V2Pd9Zn (P4/mmm, #123)
functional: DFT (r2SCAN)
magnetic moment: 0.00 μB per formula unit

Li2MnCr3O8 (C2/m)
functional: r²SCAN+U
magnetic moment: 5.00 μB per formula unit

Sc4PtCo2Ga (R-3m, #166)
functional: DFT (r2SCAN)
remark: another spin order may be lower
magnetic moment: 1.59 μB per formula unit

CoIn2Cu (P4/mmm, #123)
functional: hybrid DFT (HSE06)
remark: not the ground state; doubtful: it relaxed to a cell whose proportions differ from the given one's by over 8%
magnetic moment: 1.88 μB per formula unit

KCN (Pmmn)
functional: DFT (r2SCAN)
magnetic moment: 0.00 μB per formula unit

RbCuMnTe2 (F222, #22)
functional: DFT (r2SCAN)
remark: another spin order may be lower
magnetic moment: 5.0 μB per formula unit

BiInSnGeTe6 (R3, #146)
functional: r²SCAN+rVV10
magnetic moment: 0.00 μB per formula unit

LaSbSe (P4/nmm, #129)
functional: r²SCAN+rVV10
magnetic moment: 0.00 μB per formula unit